DFT results

1. La₈PtAu₂ [#12]: r2SCAN C44 22.3 GPa, C55 13.5 GPa, C66 20.3 GPa, C15 1.3 GPa, C25 0.7 GPa, C35 -6.1 GPa
2. CdHg₃S₄ [#215], on the lattice of MgHg3S4: PBEsol wavenumber of the lowest-lying optical phonon at the Brillouin zone centre (negative if imaginary) 19.23 1/cm
3. Nb₂Fe₃Sn [#194]: r2SCAN with spin–orbit coupling Nb orbital magnetic moment (spin quantization axis along a) -0.008 μB
4. YbZnPb [P63mc]: r2SCAN with spin–orbit coupling (remark: The undoped crystal's own electrons and holes change the coefficient by 10 μV/K or more up to 10²¹ per cm³ at 300 K, up to 10²¹ at 600 K and up to 10²¹ at 900 K, and the second set's often at heavier doping and lower temperature too. Those values, of which some even have their sign reversed, hang on the overlap, and on giving electrons and holes the same relaxation time. r2SCAN can close a real gap) S_a (undoped, 300 K) -60 μV K⁻¹, S_a (undoped, 600 K) -70 μV K⁻¹, S_a (undoped, 900 K) -70 μV K⁻¹, intrinsic Seebeck coefficient along the c axis at 300 K -42 μV K⁻¹, intrinsic Seebeck coefficient along the c axis at 600 K -62 μV K⁻¹, intrinsic Seebeck coefficient along the c axis at 900 K -62 μV K⁻¹
5. glassy Ge-As-Se-Te (26 at.% As, 20 at.% Se and 10 at.% Te, balance Ge): r2SCAN+rVV10 (remark: a learned potential made the glass; this method failed its lab check; its conductivities tend to be low) thermal conductivity (Allen-Feldman, 300 K) 0.197 W m⁻¹ K⁻¹, thermal diffusivity α at 300 K 0.133 mm²/s
6. NbVRhPt [#47]: r2SCAN with spin–orbit coupling V orbital magnetic moment (spin quantization axis along a) 0.002 μB, Pt orbital magnetic moment (spin quantization axis along a) 0.005 μB, vanadium orbital moment m_orb for S ∥ c -0.007 μB, platinum orbital moment m_orb for S ∥ c -0.003 μB
7. glassy SiTeS (atomic ratio Si:Te:S = 10:50:40): r2SCAN+rVV10 (remark: a learned potential made the glass) density ρ 4.20 g/cm³
8. VCo2Zn [P4/mmm], +4.5% shear strain between [110] and [001]: PBEsol (remark: without LO-TO splitting) highest phonon wavenumber at q = 0 (without LO–TO splitting) 295 1/cm